Calculated properties

Ag₄GeCS₆ (Cm) | SevenNet-0 (machine-learned potential) | cell volume V: 578.9 Å³ | number of formula units Z: 2 | volume per atom: 24.12 Å³